Calculated properties

Task: estimate the DFT-HSE06 result for ZnNa2GeCl6 (R3).
Answer: volume of the conventional unit cell (hexagonal axes) 813.4 Å³ and number of atoms in the cell 30

Q: What does DFT-r2SCAN give for ZrHfSr2O6 (Amm2)?
A: The volume of the conventional unit cell (20 atoms) is 282.8 Å³ and the volume per atom is 14.14 Å³.

Task: estimate the r2SCAN+rVV10 result for olivine-type GdNaGeO4.
Answer: volume of the conventional unit cell (28 atoms) 394.0 Å³

Task: estimate the DFT-r2SCAN result for Sn3Au4Ba2Sb (P-4m2).
Answer: volume of the conventional unit cell 265.4 Å³, number of formula units Z 1 and volume per atom 26.54 Å³

Q: What does DFT-r2SCAN give for strontium disilicide (SrSi2) (P-3m1)?
A: The volume of the conventional unit cell (Z = 1) is 70.55 Å³.

Task: estimate the SevenNet-0 (machine-learned potential) result for Zn2PCl (P-4m2).
Answer: volume of the conventional unit cell 99.42 Å³ and number of formula units Z 1

Q: What does DFT-r2SCAN give for Sn23La32 (I-4)?
A: The volume of the conventional unit cell is 3796 Å³, the number of formula units Z is 2 and the volume per atom is 34.51 Å³.

Task: estimate the PET-OMat-S (machine-learned potential) result for niobium indium carbide MAX phase (P63/mmc).
Answer: volume of the conventional unit cell (8 atoms) 128.9 Å³ and volume per atom 16.12 Å³

Q: What does rev-vdW-DF2 give for Ge4S2SeTe (Pm)?
A: The volume of the conventional unit cell is 188.0 Å³ and the number of formula units Z is 1.

Q: What does rSCAN give for CaF2-type nickel disilicide?
A: The volume of the conventional unit cell is 156.2 Å³ and the number of atoms in the cell is 12.

Q: What does r2SCAN+U give for Cr2Ho5O12 (C2)?
A: The volume of the conventional unit cell (38 atoms) is 470.8 Å³.

Q: What does DFT-PBE give for Sb4S3Te3 (Immm)?
A: The volume of the conventional unit cell is 559.0 Å³ and the number of formula units Z is 2.

Q: What does WC give for Mg8CaSrGe6 (I4/mmm)?
A: The volume of the conventional unit cell is 717.0 Å³, the number of atoms in the cell is 32 and the volume per atom is 22.41 Å³.

Task: estimate the DFT-PBEsol result for Zr2PbCaO6 (P4/mmm).
Answer: volume of the conventional unit cell (Z = 1) 139.5 Å³ and volume per atom 13.95 Å³

Task: estimate the r2SCAN+rVV10 result for K2AgCdBr6 (P21/c).
Answer: volume of the conventional unit cell (Z = 2) 600.4 Å³

Q: What does DFT-PBE give for YFeS3 (Pm-3m)?
A: The volume of the conventional unit cell (5 atoms) is 93.22 Å³.

Q: What does DFT-r2SCAN give for strontium aluminate (SrAl2O4) (Pnma)?
A: The volume of the conventional unit cell (Z = 4) is 284.3 Å³.

Q: What does DFT-HSE06 give for Al6CuRh (Fm-3m)?
A: The volume of the conventional unit cell (Z = 4) is 470.5 Å³.

Task: estimate the MS1 result for Bi2Pt2Pd (R-3m).
Answer: volume of the conventional unit cell (hexagonal axes) 312.8 Å³, number of atoms in the cell 15 and volume per atom 20.86 Å³

Q: What does DFT-PBEsol give for W2Ta3C5 (R-3m)?
A: The volume of the conventional unit cell (hexagonal axes, 30 atoms) is 320.5 Å³.

Task: estimate the PET-OMat-S (machine-learned potential) result for Pt2Pd2Zn (Immm).
Answer: volume of the conventional unit cell 151.4 Å³ and number of formula units Z 2

Q: What does PET-MAD-S 1.6+D3(BJ) (machine-learned potential) give for Bi4S3Te3 (Cm)?
A: The volume of the conventional unit cell is 601.1 Å³, the number of formula units Z is 2 and the volume per atom is 30.05 Å³.

Task: estimate the r2SCAN+rVV10 result for SnHg2Cl6 (P1).
Answer: volume of the conventional unit cell 264.0 Å³ and number of formula units Z 1

Task: estimate the DFT-r2SCAN result for NaK5P2 (P-6m2).
Answer: volume of the conventional unit cell 261.8 Å³ and number of atoms in the cell 8